DFT results

Formula; Symmetry; Functional; Magnetic moment [μB/formula unit]
MgCdS2; F-43m, #216; r²SCAN+rVV10; 0.00